First-principles data

Crystal, Space group, Functional, Energy above hull [meV/atom], Cohesive energy [eV/atom], Density [g/cm³]
Li2GeAs2, P2_1/c, DFT-r2SCAN, 41, 2.99, 3.78